With r²SCAN, we obtain for CrCoIr2 (Cmcm) a site moments (Cr) of -2.53 μB, a site moments (Co) of 2.01 μB and a site moments (Ir) of 0.55 μB.
Calculations on CuFeCrO₄ (P4₁22) with r²SCAN+U yield a site moments (Cu) of -0.68 μB, a site moments (Fe) of 3.72 μB and a site moments (Cr) of -2.33 μB.
With r²SCAN, we obtain for CsCl-type GdRh a site moments (Gd) of 7.08 μB and a site moments (Rh) of -0.35 μB.
With r²SCAN, we obtain for TiMn₂Pt₃ (Cmmm) a site moments (Ti) of 0.75 μB.
With r²SCAN, we obtain for KTcF₆ (Fm3̄m) a site moments (Tc) of 1.10 μB and a site moments (F) of 0.05 μB.
With r²SCAN, we obtain for PdRhO₄ (Fdd2) a site moments (Rh) of 0.43 μB.
With r²SCAN, we obtain for TlAg2PbF8 (P2/m) a site moments (Ag) of 0.32 μB.
With r²SCAN, we obtain for ScZrCoIr (F-43m) a site moments (Sc) of -0.13 μB, a site moments (Zr) of -0.16 μB, a site moments (Co) of 1.55 μB and a site moments (Ir) of 0.19 μB.
Calculations on C22H28MnN6O10S2 (P-1) with r²SCAN+rVV10 yield a site moments (Mn) of 4.26 μB.
With r²SCAN+rVV10, we obtain for RbNpI₄ (P1̄) a site moments (Np) of 3.83 μB.
With r²SCAN+U, we obtain for NiSn(BO3)2 (R-3) a site moments (Ni) of 1.74 μB.
With r²SCAN+U, we obtain for Li₂CeYF₈ (I4̄) a site moments (Ce) of 0.95 μB.